Computed values

## Sc₃HfSi₈ (Pmm2, #25)
r²SCAN results
volume of the conventional unit cell (12 atoms): 199.8 Å³

## FrSnTe₃ (P-1, #2)
HSE results
unit-cell volume: 468.0 Å³
number of atoms in the cell: 10
volume per atom: 46.80 Å³